Computed values

| Crystal | Space group | Case | Method | Remark | Result |
|---|---|---|---|---|---|
| SmNiBC | P4/nmm | (001) surface, no spin | DFT (r2SCAN) | - | surface energy 1.4 J/m² |
| BaCeCuTeS2 | Cmcm | - | r²SCAN+rVV10 shifted to the HSE06 gap | - | refractive index at 589 nm (along a) 2.58; refractive index at 589 nm (along b) 2.45; refractive index at 589 nm (along c) 2.57 |
| ordered GaSe0.75S0.25 | C2/m | atomically thin sheet, number of layers: 1 | r²SCAN+D3(BJ) | doubtful | surface electron affinity 3.6 eV |
| TiSnS4 | P2/m | - | r²SCAN+rVV10 | - | field gradient Vzz (Ti) 1.51 ×10²¹ V/m²; field gradient's asymmetry (Ti) 0.74; quadrupole coupling size (Ti) 8.99 MHz; highest NQR line (Ti) 1.81 MHz; field gradient Vzz (Sn) 6.05 ×10²¹ V/m²; field gradient's asymmetry (Sn) 0.08 |
| C18H24CuN6O6 | P-1 | - | r²SCAN+rVV10 shifted to the HSE06 gap | - | onset of direct absorption at 1 per μm 3.59 eV; calculated onset above band gap 0.06 eV; onset of direct absorption at 10 per μm 5.38 eV; direct absorption at 589 nm 0.00 per μm; efficiency of an ideal solar cell 0.5 μm thick by direct absorption 0.5 % |
| HfWS2Te2 | P3m1 | - | DFT (LDA) | doubtful: it includes the strain energy of another functional's geometry | formation energy -0.7 eV per atom |
| CdInAsS | R3m | - | r²SCAN with spin–orbit coupling | The undoped crystal's own electrons and holes change the coefficient by 10 μV/K or more up to 10¹⁸ per cm³ at 600 K and up to 10¹⁹ at 900 K, and the second set's often at heavier doping and lower temperature too. Those values, of which some even have their sign reversed, hang on the gap, and on giving electrons and holes the same relaxation time. r2SCAN usually makes a gap too narrow. HSE06 gives these bands a gap of 0.80 eV | undoped carriers of each sign (300 K) 1.9e+14 per cm³; undoped carriers of each sign (600 K) 6.8e+16 per cm³; undoped carriers of each sign (900 K) 6.9e+17 per cm³ |
| MgTi2Ta | Cmmm | - | r²SCAN+SOC | doubtful: it includes the strain energy of another functional's geometry | formation energy 0.1 eV per atom |
| CsICl3 | I4/mmm | - | r²SCAN+rVV10 shifted to the HSE06 gap | - | refractive index at long wavelengths 2.27; electronic permittivity 5.15; refractive index at 589 nm 3.02; birefringence at long wavelengths 0.381; birefringence at 589 nm 1.174; onset of direct absorption at 1 per μm 2.37 eV |
| Ba4TiN4 | P-1 | silicon dopant on a nitrogen site (Si_{N}), site multiplicity 2, Wyckoff letter i, coordinates 0.08, 0.64, 0.14 | r²SCAN with HSE06 band edges | - | transition level below conduction band (+3/+2) 1.65 eV; transition level above valence band (+2/+1) 0.71 eV; transition level below conduction band (+2/+1) 0.96 eV |
| Fe9ZnSi2 | I4/mmm | - | DFT (r2SCAN) | - | site moments (Zn) -0.08 μB; site moments (Si) -0.10 μB |
| Sc3HfBi4 | Cmmm | - | r²SCAN+rVV10 | - | electrons per atom (filled shells, Sc 3d) 1.8; band centre from the Fermi level (filled shells, Sc 3d) -2.46 eV; electrons per atom (filled shells, Hf 5d) 2.9; electrons per atom (filled shells, Bi 6s) 1.7; band centre from the Fermi level (filled shells, Bi 6s) -11.57 eV; electrons per atom (filled shells, Bi 6p) 3.9 |